First-principles data

[GGA-PBEsol] antimony arsenide in R3m: unit cell volume (hexagonal axes) = 149.4 Å³, number of atoms in the cell = 6, volume per atom = 24.89 Å³
[PET-OMat-S (machine-learned potential)] ferric oxide in R-3c: unit cell volume (hexagonal axes, Z = 6) = 318.8 Å³
[HISS] Nb-Cr compound Nb3Cr in Immm: unit cell volume = 130.5 Å³, number of atoms in the cell = 8, volume per atom = 16.31 Å³
[r2SCAN meta-GGA] scandium selenide (Sc5Se2) in C2/c: unit cell volume (Z = 4) = 617.1 Å³, volume per atom = 22.04 Å³
[PET-MAD-S 1.6 (machine-learned potential)] Mg3SnSe2Te2 in Pmmm: unit cell volume (Z = 1) = 201.7 Å³
[PW91] CoAuNi2Si4 in Pm: unit cell volume (8 atoms) = 107.5 Å³
[r2SCAN meta-GGA] Ba5GeN2 in P21/m: unit cell volume (16 atoms) = 568.5 Å³
[SevenNet-0 (machine-learned potential)] calcium palladium germanide (Ca2Pd3Ge) in R-3m: unit cell volume (hexagonal axes) = 344.0 Å³, number of atoms in the cell = 18, volume per atom = 19.11 Å³
[PET-OMAD-S+D3(BJ) (machine-learned potential)] indium aluminum nitride (In5AlN6) in P3m1: unit cell volume = 172.7 Å³, number of formula units Z = 1
[r2SCAN meta-GGA] Y-Cu-In compound YCu2In in P63/mmc: unit cell volume = 148.4 Å³, number of formula units Z = 2, volume per atom = 18.55 Å³
[revTPSS] CuAu-ordered Ga2SbAs in P-4m2: unit cell volume (4 atoms) = 103.0 Å³
[PBEsol+D3(BJ)] CsK3I2Br2 in I4/mmm: unit cell volume (16 atoms) = 651.5 Å³, volume per atom = 40.72 Å³